Q: What does r2SCAN, with a whole hole give for β-vanadyl phosphate (element: O, hole: whole)?
A: The energy of the first inflection in the oxygen K-edge XANES in the full core-hole (FCH) approximation is 530.3 eV, the position of the first O K-edge XANES peak (full core hole) is 530.7 eV, the absorption cross-section at the first O K-edge peak with a full core hole is 0.705 Mb and the position of the oxygen K-edge absorption maximum in the full core-hole (FCH) approximation is 537.8 eV.